Calculated properties

IrMgLaSi2 [#129] by DFT (PBE) → volume of the unit cell (10 atoms) 193.4 Å³, volume per atom 19.34 Å³
Li2Mo3N2S4 [Cm] by r2SCAN meta-GGA → volume of the unit cell 314.8 Å³, number of formula units Z 2, volume per atom 14.31 Å³
Ta3HfC4 [#221] by DFT (PBE) → volume of the unit cell 91.92 Å³, number of formula units Z 1
NbAgK2O4 [#38] by r2SCAN meta-GGA → volume of the unit cell 258.4 Å³, number of atoms in the cell 16
Zn2Sb2O7 [#227] by HSE06 hybrid DFT → volume of the unit cell (Z = 8) 1017 Å³
ZnInMgSr [#160] by MACE-MPA-0 (machine-learned potential) → volume of the unit cell (hexagonal axes, Z = 3) 342.8 Å³
CrHfO5 [#6] by DFT (PBE) (remark: doubtful) → volume of the unit cell 88.33 Å³, number of formula units Z 1
CdBaSbBr [#12] by DFT (PBEsol) → volume of the unit cell (Z = 4) 535.7 Å³
Y2MgS3 [#164] by DFT (PBEsol) → volume of the unit cell (Z = 1) 117.2 Å³, volume per atom 19.53 Å³
Ni3P [#182] by DFT (PBEsol) → volume of the unit cell (Z = 2) 95.20 Å³
LaCsSi2Te2O12 [#147] by DFT (PBEsol) → volume of the unit cell 256.7 Å³, number of atoms in the cell 18
W6TaTi [#47] by r2SCAN meta-GGA → volume of the unit cell (Z = 1) 129.1 Å³
PtCuZn2 [I4/mmm] by r2SCAN meta-GGA → volume of the unit cell 214.2 Å³, number of formula units Z 4
Mg6S3Te2Se [P31m] by CHGNet 0.3.0 (machine-learned potential) → volume of the unit cell 324.9 Å³, number of formula units Z 1, volume per atom 27.07 Å³
RbCaF3 [Pm-3m] by r2SCAN meta-GGA → volume of the unit cell 87.95 Å³, number of formula units Z 1
Rb3Al2H3F6 [P63/m] by r2SCAN+rVV10 → volume of the unit cell (Z = 2) 606.2 Å³, volume per atom 21.65 Å³